r²SCAN+U predicts that a random solid solution of CaMoₓFe₁₋ₓO₃ (x = 0.5) in Pnma has a mixing enthalpy of -115.3 meV/atom, a solid-solution interaction parameter W of -2.305 eV per shared site, a ρ_calc of 4.70 g/cm3 and an excess volume relative to Vegard's law of 2.2 %.

r2SCAN gives a random solid solution of Zn(AlₓGa₁₋ₓ)₂O₄ (x = 0.375) in Fd3̄m a mixing enthalpy of 5.5 meV/atom, a solid-solution interaction parameter W of 0.082 eV per shared site, a ρ_calc of 5.63 g/cm3 and an excess volume relative to Vegard's law of 0.0 %.

r2SCAN gives a random solid solution of ZnSe₁₋ₓSₓ (x = 0.891) in F4̄3m a mixing enthalpy of 3.2 meV/atom, a solid-solution interaction parameter W of 0.067 eV per shared site, a ρ_calc of 4.28 g/cm3 and an excess volume relative to Vegard's law of -0.1 %.

r²SCAN+rVV10 gives a random alloy of CuGaTe1.792S0.208 in I-42d a mixing enthalpy of 17.1 meV/atom, a solid-solution interaction parameter W of 0.367 eV per shared site, a ρ_calc of 5.91 g/cm3 and an excess volume relative to Vegard's law of 0.0 %.

r²SCAN+rVV10 gives a random solid solution of HgₓZn₁₋ₓSe (x = 0.743) in F4̄3m a mixing enthalpy of 9.5 meV/atom, a solid-solution interaction parameter W of 0.099 eV per shared site, a ρ_calc of 7.51 g/cm3 and an excess volume relative to Vegard's law of -0.5 %.

r2SCAN predicts that a random solid solution of V₃Ge₀.₇₅Ga₀.₂₅ in Pm3̄n has a mixing enthalpy of 1.4 meV/atom, a solid-solution interaction parameter W of 0.030 eV per shared site, a spin magnetisation per atom of 0.01 Bohr magnetons per atom, a ρ_calc of 6.91 g/cm3 and an excess volume relative to Vegard's law of 0.4 %.

r²SCAN+rVV10 predicts that a random solid solution of (BiₓCr₁₋ₓ)₂Te₃ (x = 0.9585) in R3̄m has a mixing enthalpy of 3.5 meV/atom, a solid-solution interaction parameter W of 0.222 eV per shared site, a spin magnetisation per atom of 0.05 Bohr magnetons per atom, a ρ_calc of 7.54 g/cm3 and an excess volume relative to Vegard's law of 0.3 %.

r2SCAN gives a random alloy of YGe0.75Co0.25 in Cmcm a mixing enthalpy of 21.1 meV/atom, a solid-solution interaction parameter W of 0.225 eV per shared site, a ρ_calc of 5.83 g/cm3 and an excess volume relative to Vegard's law of 1.1 %.

r2SCAN gives a random solid solution of CuAlₓIn₁₋ₓS₂ (x = 0.75) in I4̄2d a mixing enthalpy of 7.6 meV/atom, a solid-solution interaction parameter W of 0.162 eV per shared site, a ρ_calc of 3.85 g/cm3 and an excess volume relative to Vegard's law of 0.0 %.

r2SCAN gives a random solid solution of Ir₁₋ₓAgₓ (x = 0.746) in Fm3̄m a mixing enthalpy of 260.4 meV/atom, a solid-solution interaction parameter W of 1.375 eV per shared site, a ρ_calc of 13.08 g/cm3 and an excess volume relative to Vegard's law of -0.3 %.

r2SCAN predicts that a random solid solution of AlₓMo₁₋ₓN (x = 0.938) in P6₃mc has a mixing enthalpy of 53.6 meV/atom, a solid-solution interaction parameter W of 1.831 eV per shared site, a ρ_calc of 3.55 g/cm3 and an excess volume relative to Vegard's law of 0.9 %.

r²SCAN+rVV10 predicts that a random alloy of AgGaTe1.8S0.2 in I-42d has a mixing enthalpy of 12.0 meV/atom, a solid-solution interaction parameter W of 0.266 eV per shared site, a ρ_calc of 5.90 g/cm3 and an excess volume relative to Vegard's law of -0.1 %.

r2SCAN predicts that a random solid solution of Cu₂Hg₀.₅Mn₀.₅SnS₄ in I4̄2m has a mixing enthalpy of 1.5 meV/atom, a solid-solution interaction parameter W of 0.047 eV per shared site, a spin magnetisation per atom of 0.00 Bohr magnetons per atom, a ρ_calc of 5.01 g/cm3 and an excess volume relative to Vegard's law of -0.1 %.

r2SCAN gives a random solid solution of Zr₅Ag₀.₅Al₀.₅Sb₃ in P6₃/mcm a mixing enthalpy of -3.7 meV/atom, a solid-solution interaction parameter W of -0.131 eV per shared site, a spin magnetisation per atom of 0.00 Bohr magnetons per atom, a ρ_calc of 7.68 g/cm3 and an excess volume relative to Vegard's law of 0.0 %.

r2SCAN gives a random solid solution of Ti₃.₇₅Sc₁.₂₅Ge₃ in P6₃/mcm a mixing enthalpy of 44.5 meV/atom, a solid-solution interaction parameter W of 0.380 eV per shared site, a ρ_calc of 5.56 g/cm3 and an excess volume relative to Vegard's law of -0.3 %.

r²SCAN+rVV10 gives a random solid solution of CdₓCr₁₋ₓSe (x = 0.938) in P6₃mc a mixing enthalpy of 11.7 meV/atom, a solid-solution interaction parameter W of 0.400 eV per shared site, a spin magnetisation per atom of 0.12 Bohr magnetons per atom, a ρ_calc of 5.54 g/cm3 and an excess volume relative to Vegard's law of -0.1 %.

r²SCAN+rVV10 gives a random solid solution of Zr(Se₁₋ₓOₓ)₂ (x = 0.076) in P3̄m1 a mixing enthalpy of 13.5 meV/atom, a solid-solution interaction parameter W of 0.289 eV per shared site, a ρ_calc of 5.27 g/cm3 and an excess volume relative to Vegard's law of 2.4 %.

r2SCAN gives a random solid solution of ZnSi(As₁₋ₓPₓ)₂ (x = 0.25) in I4̄2d a mixing enthalpy of 5.2 meV/atom, a solid-solution interaction parameter W of 0.055 eV per shared site, a ρ_calc of 4.42 g/cm3 and an excess volume relative to Vegard's law of -0.1 %.